triclinic bromine chloride (BrCl) [P-1, no. 2]
functional: HSE06
calculated energy gap: 1.50 eV

perovskite cesium cadmium fluoride, F-site O, 8.33% O substitution
functional: HSEsol
calculated energy separation between the highest filled and lowest empty states: 2.324 eV
net μ_spin per cell: 1 μB
largest local spin magnetic moment μ_spin: 0.767 μB

Cu2ZrCl6 [P-3]
functional: HSE06
calculated direct gap E_g^dir: 3.08 eV

rhombohedral AlPaMoO7 [R3m, no. 160]
functional: r²SCAN
calculated direct gap E_g^dir: 3.51 eV

TiTe [P4/nmm]
functional: r²SCAN
remark: the magnetic order is undecided
largest site-resolved magnetic moment: 1.50 μB
magnetic polarization J: 0.38 T
absolute DOS spin polarization at E_F: 90 %
energy advantage of parallel spin alignment over the best alternative arrangement: 2 meV per magnetic atom

Tl3SbS3 [R3m], no spin
functional: r²SCAN+rVV10
formation energy: -0.43 eV per atom

monoclinic Rb2NaLuF6 [P2_1/c, no. 14]
functional: HSE06
formation energy: -3.40 eV per atom

Rb3TlNb4N8 [P212121], Zr on Nb's site
functional: the study of a defect (r²SCAN, against HSE06's band edges, with one trapped carrier's self-interaction removed)
photon energy at the acceptor emission maximum: 2.01 eV